At the r2SCAN meta-GGA level, a Si-on-Al substitution (SiAl) in amorphous Al-O-N (42.9 at.% O and 14.3 at.% N, balance Al) (mean over sites, Fermi level at the valence band's top, against Si and fcc Al) (remark: the same calculation in HSE06 failed its lab check in oxides; a learned potential made the glass) shows a ΔH_f of the defect, charge state +1 of -0.49 eV, a ΔH_f of the defect, charge state 0 of 3.23 eV and a ΔH_f of the defect, charge state -1 of 6.20 eV. According to r2SCAN meta-GGA, a Ca-on-Al substitution (CaAl) in amorphous O-Al-Hf (25 at.% Al and 12.5 at.% Hf, balance O) (mean over sites, Fermi level at the valence band's top, against fcc Ca and fcc Al) (remark: the same calculation in HSE06 failed its lab check; a learned potential made the glass) has a ΔH_f of the defect, charge state 0 of 3.21 eV and a ΔH_f of the defect, charge state -1 of 3.58 eV. At the r2SCAN meta-GGA level, interstitial Li in amorphous Nb2O5 (mean over sites, Fermi level at the valence band's top, against bcc Li) (remark: the same calculation in HSE06 failed its lab check; a learned potential made the glass) shows a ΔH_f of the defect, charge state +1 of -4.83 eV and a ΔH_f of the defect, charge state 0 of -1.74 eV. According to r2SCAN meta-GGA, a B-on-Al substitution (BAl) in amorphous O-Al (40 at.% Al, balance O) (mean over sites, Fermi level at the valence band's top, against α-rhombohedral B and fcc Al) (remark: the same calculation in HSE06 failed its lab check; a learned potential made the glass) has a ΔH_f of the defect, charge state +1 of 2.30 eV, a ΔH_f of the defect, charge state 0 of 2.26 eV and a ΔH_f of the defect, charge state -1 of 7.25 eV. At the r2SCAN meta-GGA level, interstitial B (B_i) in amorphous O-Zn-Sn (20 at.% Zn and 20 at.% Sn, balance O) (mean over sites, Fermi level at the valence band's top, against α-rhombohedral B) (remark: the same calculation in HSE06 failed its lab check; a learned potential made the glass; only 2 of 6 sites gave a value) shows a ΔH_f of the defect, charge state +2 of -4.68 eV. According to r2SCAN meta-GGA, a Ti-on-Hf substitution (TiHf) in amorphous O-La-Hf (18.2 at.% La and 18.2 at.% Hf, balance O) (mean over sites, Fermi level at the valence band's top, against ω-Ti and hcp Hf) (remark: the same calculation in HSE06 failed its lab check; a learned potential made the glass) has a ΔH_f of the defect, charge state +1 of 0.99 eV, a ΔH_f of the defect, charge state 0 of 1.07 eV, a ΔH_f of the defect, charge state -1 of 4.50 eV and a ΔH_f of the defect, charge state -2 of 8.66 eV. At the r2SCAN meta-GGA level, a Ge-on-Hf substitution (GeHf) in amorphous O-Hf (33.3 at.% Hf, balance O) (mean over sites, Fermi level at the valence band's top, against Ge and hcp Hf) (remark: the same calculation in HSE06 failed its lab check; a learned potential made the glass) shows a ΔH_f of the defect, charge state +1 of 6.47 eV, a ΔH_f of the defect, charge state 0 of 6.70 eV, a ΔH_f of the defect, charge state -1 of 9.78 eV and a ΔH_f of the defect, charge state -2 of 11.89 eV. According to r2SCAN meta-GGA, a W-on-Y substitution (WY) in amorphous O-Y (40 at.% Y, balance O) (mean over sites, Fermi level at the valence band's top, against bcc W and hcp Y) (remark: the same calculation in HSE06 failed its lab check; a learned potential made the glass) has a ΔH_f of the defect, charge state +3 of -1.01 eV, a ΔH_f of the defect, charge state +2 of 1.11 eV, a ΔH_f of the defect, charge state +1 of 3.75 eV, a ΔH_f of the defect, charge state 0 of 6.64 eV and a ΔH_f of the defect, charge state -1 of 10.13 eV. According to r2SCAN meta-GGA, interstitial Cu (Cu_i) in amorphous O-Sc (40 at.% Sc, balance O) (mean over sites, Fermi level at the valence band's top, against fcc Cu) (remark: the same calculation in HSE06 failed its lab check; a learned potential made the glass) has a ΔH_f of the defect, charge state +2 of -2.07 eV, a ΔH_f of the defect, charge state +1 of -0.60 eV, a ΔH_f of the defect, charge state 0 of 3.06 eV and a ΔH_f of the defect, charge state -1 of 6.23 eV. At the r2SCAN meta-GGA level, a Cr-on-Si substitution (CrSi) in amorphous O-Na-Si (22.2 at.% Na and 22.2 at.% Si, balance O) (mean over sites, Fermi level at the valence band's top, against bcc Cr and Si) (remark: the same calculation in HSE06 failed its lab check; a learned potential made the glass) shows a ΔH_f of the defect, charge state +2 of 2.88 eV, a ΔH_f of the defect, charge state +1 of 2.25 eV, a ΔH_f of the defect, charge state 0 of 3.11 eV, a ΔH_f of the defect, charge state -1 of 6.00 eV and a ΔH_f of the defect, charge state -2 of 10.26 eV. At the RPA+ on r²SCAN's orbitals level, a neutral O vacancy in Si2N2O (orthorhombic, charge 0) (remark: this method missed its lab check) shows an E_f relative to half a free O2 molecule of 5.78 eV. According to r2SCAN meta-GGA, interstitial Li in amorphous SrTiO3 (mean over sites, Fermi level at the valence band's top, against bcc Li) (remark: the same calculation in HSE06 failed its lab check; a learned potential made the glass) has a ΔH_f of the defect, charge state +1 of -3.64 eV and a ΔH_f of the defect, charge state 0 of -0.38 eV. According to r2SCAN meta-GGA, interstitial Ti in amorphous La2O3 (mean over sites, Fermi level at the valence band's top, against ω-Ti) (remark: the same calculation in HSE06 failed its lab check; a learned potential made the glass) has a ΔH_f of the defect, charge state +4 of -11.37 eV, a ΔH_f of the defect, charge state +3 of -8.70 eV, a ΔH_f of the defect, charge state +2 of -5.70 eV, a ΔH_f of the defect, charge state +1 of -2.47 eV and a ΔH_f of the defect, charge state 0 of 0.82 eV. According to r2SCAN meta-GGA, a Nb-on-Si substitution (NbSi) in amorphous O-Si-N (36.4 at.% Si and 18.2 at.% N, balance O) (mean over sites, Fermi level at the valence band's top, against bcc Nb and Si) (remark: the same calculation in HSE06 failed its lab check in oxides; a learned potential made the glass) has a ΔH_f of the defect, charge state +1 of -0.17 eV, a ΔH_f of the defect, charge state 0 of 1.51 eV and a ΔH_f of the defect, charge state -1 of 4.91 eV. According to r2SCAN meta-GGA, a W-on-Sn substitution (WSn) in amorphous O-Sn (33.3 at.% Sn, balance O) (mean over sites, Fermi level at the valence band's top, against bcc W and grey Sn) (remark: the same calculation in HSE06 failed its lab check; a learned potential made the glass; only 2 of 6 sites gave a value) has a ΔH_f of the defect, charge state +1 of -2.31 eV. At the r2SCAN meta-GGA level, a neutral F vacancy (VF) (on the site with bonds of Y 2.29, Y 2.30, Y 2.50 Å) in YF3 (orthorhombic, q=0, unpaired electrons: 1) (remark: not checked against measurements) shows an E_f relative to half a free F2 molecule of 6.91 eV.